Computed values

AM05 predicts that Mg$_3$RuPd$_2$InGa$_2$ (Amm2) has a DOS near E$_F$ (about ±0.2 eV) of 0.356 states/eV per atom.